First-principles data

Ba6Te5S (C2/m) by r2SCAN+rVV10 -> avg. Bader vol. (Ba) 29.5 Å³, avg. Bader vol. (Te) 55.2 Å³, avg. Bader vol. (S) 42.3 Å³
La3Pd4Ge4 (Immm) by DFT (r2SCAN) -> avg. Bader vol. (La) 22.2 Å³, avg. Bader vol. (Pd) 21.6 Å³, avg. Bader vol. (Ge) 20.6 Å³
LuCu6O8 (Fm-3m) by DFT (r2SCAN) -> avg. Bader vol. (Lu) 10.9 Å³, avg. Bader vol. (Cu) 14.0 Å³, avg. Bader vol. (O) 11.8 Å³
YPt3Ga2 (P63/mmc) by DFT (r2SCAN) -> avg. Bader vol. (Y) 14.0 Å³, avg. Bader vol. (Pt) 21.2 Å³, avg. Bader vol. (Ga) 12.6 Å³
Ag4Mo2O9 (P-1) by DFT (r2SCAN) -> avg. Bader vol. (Ag) 16.5 Å³, avg. Bader vol. (Mo) 9.2 Å³, avg. Bader vol. (O) 12.5 Å³
C4H4Li2O6 (Cc) by r2SCAN+rVV10 -> avg. Bader vol. (Li) 3.2 Å³, avg. Bader vol. (H) 3.9 Å³, avg. Bader vol. (C) 5.4 Å³, avg. Bader vol. (O) 16.6 Å³
Y6Ru5Ag (Immm) by DFT (r2SCAN) -> avg. Bader vol. (Y) 14.7 Å³, avg. Bader vol. (Ru) 25.8 Å³, avg. Bader vol. (Ag) 24.4 Å³
SrLa2Ga4 (Immm) by DFT (r2SCAN) -> avg. Bader vol. (Sr) 20.3 Å³, avg. Bader vol. (La) 27.4 Å³, avg. Bader vol. (Ga) 28.5 Å³
Ac(NO3)(OH)2 (P21) by r2SCAN+rVV10 -> avg. Bader vol. (Ac) 21.0 Å³, avg. Bader vol. (N) 5.3 Å³, avg. Bader vol. (H) 2.1 Å³, avg. Bader vol. (O) 14.1 Å³
CoRhPt2 (Cmmm) by DFT (r2SCAN) -> avg. Bader vol. (Co) 10.2 Å³, avg. Bader vol. (Rh) 13.5 Å³, avg. Bader vol. (Pt) 16.2 Å³
Ba2Ru2As2N (C2/m) by DFT (r2SCAN) -> avg. Bader vol. (Ba) 25.9 Å³, avg. Bader vol. (Ru) 18.8 Å³, avg. Bader vol. (As) 25.2 Å³, avg. Bader vol. (N) 13.2 Å³
ullmannite-type BiIrSe by DFT (r2SCAN) -> avg. Bader vol. (Bi) 22.4 Å³, avg. Bader vol. (Ir) 20.4 Å³, avg. Bader vol. (Se) 21.0 Å³
CaAg4Al2 (I4/mmm) by DFT (r2SCAN) -> avg. Bader vol. (Ca) 13.5 Å³, avg. Bader vol. (Ag) 22.3 Å³, avg. Bader vol. (Al) 13.5 Å³
Sc2AuSi2 (C2/m) by DFT (r2SCAN) -> avg. Bader vol. (Sc) 11.7 Å³, avg. Bader vol. (Au) 24.3 Å³, avg. Bader vol. (Si) 20.7 Å³
HoPd2Sn (Fm-3m) by DFT (r2SCAN) -> avg. Bader vol. (Ho) 14.7 Å³, avg. Bader vol. (Pd) 20.1 Å³, avg. Bader vol. (Sn) 20.7 Å³
Zr3NbAl2 (P-3m1) by DFT (r2SCAN) -> avg. Bader vol. (Zr) 17.4 Å³, avg. Bader vol. (Nb) 21.9 Å³, avg. Bader vol. (Al) 22.0 Å³
Yb5Ru19P12 (P-62m) by DFT (r2SCAN) -> avg. Bader vol. (Yb) 14.1 Å³, avg. Bader vol. (Ru) 15.4 Å³, avg. Bader vol. (P) 13.8 Å³
AgAuZnGa (F-43m) by DFT (r2SCAN) -> avg. Bader vol. (Ag) 17.0 Å³, avg. Bader vol. (Au) 21.2 Å³, avg. Bader vol. (Zn) 12.3 Å³, avg. Bader vol. (Ga) 13.9 Å³
CaZrIr (P4/nmm) by DFT (r2SCAN) -> avg. Bader vol. (Ca) 16.5 Å³, avg. Bader vol. (Zr) 15.9 Å³, avg. Bader vol. (Ir) 41.7 Å³
NiPd6Zn5 (Cmmm) by DFT (r2SCAN) -> avg. Bader vol. (Ni) 11.4 Å³, avg. Bader vol. (Pd) 16.4 Å³, avg. Bader vol. (Zn) 11.0 Å³
V2AuSn (I4/mmm) by DFT (r2SCAN) -> avg. Bader vol. (V) 12.3 Å³, avg. Bader vol. (Au) 22.7 Å³, avg. Bader vol. (Sn) 20.2 Å³
Pb2ScPaS6 (R3) by r2SCAN+rVV10 -> avg. Bader vol. (Pb) 25.5 Å³, avg. Bader vol. (Sc) 10.2 Å³, avg. Bader vol. (Pa) 18.6 Å³, avg. Bader vol. (S) 28.9 Å³
Fe2Ti3P6O24Te (P1) by r2SCAN+U -> avg. Bader vol. (Fe) 11.3 Å³, avg. Bader vol. (Ti) 7.7 Å³, avg. Bader vol. (P) 2.8 Å³, avg. Bader vol. (O) 15.3 Å³, avg. Bader vol. (Te) 14.7 Å³
Cs2AgCeI6 (Fm-3m) by r2SCAN+U -> avg. Bader vol. (Cs) 45.7 Å³, avg. Bader vol. (Ag) 20.6 Å³, avg. Bader vol. (Ce) 22.1 Å³, avg. Bader vol. (I) 54.1 Å³
Ca2GaBi4 (I4/mmm) by r2SCAN+rVV10 -> avg. Bader vol. (Ca) 15.4 Å³, avg. Bader vol. (Ga) 24.6 Å³, avg. Bader vol. (Bi) 39.6 Å³
TaGe2 (I4/mmm) by DFT (r2SCAN) -> avg. Bader vol. (Ta) 14.9 Å³, avg. Bader vol. (Ge) 16.7 Å³
Ce2UTaN6 (P21/c) by DFT (r2SCAN) -> avg. Bader vol. (Ce) 16.9 Å³, avg. Bader vol. (U) 14.3 Å³, avg. Bader vol. (Ta) 9.8 Å³, avg. Bader vol. (N) 13.1 Å³
ScMn2B4 (Immm) by DFT (r2SCAN) -> avg. Bader vol. (Sc) 8.5 Å³, avg. Bader vol. (Mn) 9.9 Å³, avg. Bader vol. (B) 9.0 Å³
Co3GaGe2 (P6/mmm) by DFT (r2SCAN) -> avg. Bader vol. (Co) 11.7 Å³, avg. Bader vol. (Ga) 16.3 Å³, avg. Bader vol. (Ge) 15.5 Å³
MnAu3Zn (P21/m) by DFT (r2SCAN) -> avg. Bader vol. (Mn) 10.9 Å³, avg. Bader vol. (Au) 19.7 Å³, avg. Bader vol. (Zn) 11.7 Å³
Sr2ZnRhO6 (I4/m) by DFT (r2SCAN) -> avg. Bader vol. (Sr) 15.7 Å³, avg. Bader vol. (Zn) 8.0 Å³, avg. Bader vol. (Rh) 9.4 Å³, avg. Bader vol. (O) 12.2 Å³
WMo2Fe (Cmm2) by DFT (r2SCAN) -> avg. Bader vol. (W) 16.2 Å³, avg. Bader vol. (Mo) 15.3 Å³, avg. Bader vol. (Fe) 12.5 Å³